Computed values

| compound | space group | method | remark | result |
|---|---|---|---|---|
| tetragonal ZrTaIr2GeSb | P-4m2, tetragonal | r2SCAN meta-GGA | - | conventional cell volume 116.9 Å³; number of formula units Z 1 |
| rhombohedral ZrB2C | R-3m, rhombohedral | DFT (PBEsol) | - | conventional cell volume (hexagonal axes) 354.7 Å³; number of formula units Z 9 |
| orthorhombic Hf4CO | Imma, orthorhombic | HSE06 hybrid DFT | - | conventional cell volume (24 atoms) 379.0 Å³ |
| orthorhombic Ti3MoCN | Imm2, orthorhombic | r2SCAN meta-GGA | - | conventional cell volume (Z = 2) 154.3 Å³; volume per atom 12.86 Å³ |
| MgRuIrGe | F-43m | DFT-LDA | - | conventional cell volume 215.1 Å³; number of formula units Z 4; volume per atom 13.44 Å³ |
| V6O | P-31m | vdW-DF-cx | - | conventional cell volume 85.64 Å³; number of formula units Z 1; volume per atom 12.23 Å³ |
| rhombohedral BiCu2InTe4 | R-3m, rhombohedral | r²SCAN+rVV10 | - | conventional cell volume (hexagonal axes, 24 atoms) 609.1 Å³ |
| cubic HfSb | P213, cubic | r2SCAN meta-GGA | - | conventional cell volume 176.6 Å³; number of formula units Z 4 |
| SrCaSn | Pnma | DFT (PBE) | - | conventional cell volume 424.3 Å³; number of formula units Z 4 |
| trigonal NiTi | P-3, trigonal | MACE-MPA-0 (machine-learned potential) | - | conventional cell volume 244.7 Å³; number of formula units Z 9 |
| CaAu2Se2 | P-3m1 | r2SCAN meta-GGA | - | conventional cell volume (Z = 1) 122.2 Å³ |
| orthorhombic Ag2InSn3 | Fmm2, orthorhombic | PET-OMat-S (machine-learned potential) | - | conventional cell volume 576.9 Å³; number of formula units Z 4; volume per atom 24.04 Å³ |
| Na3As-type sodium antimonide | - | PET-OMat-S (machine-learned potential) | - | conventional cell volume (Z = 2) 239.4 Å³; volume per atom 29.92 Å³ |
| trigonal Nb4WMo | P-3m1, trigonal | MACE-MPA-0 (machine-learned potential) | - | conventional cell volume (6 atoms) 104.1 Å³ |
| trigonal HgAs2 | P-3m1, trigonal | PET-OMAD-S+D3(BJ) (machine-learned potential) | - | conventional cell volume (Z = 1) 63.25 Å³ |
| monoclinic PuNbO4 | C2/c, monoclinic | r2SCAN meta-GGA | - | conventional cell volume (Z = 4) 315.4 Å³; volume per atom 13.14 Å³ |
| orthorhombic Mn2FeSn3 | Cmmm, orthorhombic | HSE06 hybrid DFT | doubtful | conventional cell volume 253.8 Å³; number of formula units Z 2 |
| rock salt scandium nitride | - | MS2 | - | conventional cell volume (Z = 4) 91.10 Å³ |
| tetragonal Ti5WCo4 | P4/mmm, tetragonal | PET-OMat-S (machine-learned potential) | - | conventional cell volume (10 atoms) 138.1 Å³ |
| Ba3SeTe2 | Immm | HSE06 hybrid DFT | - | conventional cell volume 495.2 Å³; number of formula units Z 2 |
| triclinic Cs2Au2HfSe3S | P1, triclinic | rev-vdW-DF2 | - | conventional cell volume 272.2 Å³; number of formula units Z 1 |
| monoclinic ZnSbO2F | P21, monoclinic | HSE06+D3 | - | conventional cell volume 153.6 Å³; number of formula units Z 2; volume per atom 15.36 Å³ |
| monoclinic Hf2RuGe | P21/m, monoclinic | DFT (PBEsol) | - | conventional cell volume 143.7 Å³; number of formula units Z 2 |
| TlAsF6 | R-3 | r²SCAN+rVV10 | - | conventional cell volume (hexagonal axes) 346.3 Å³; number of atoms in the cell 24 |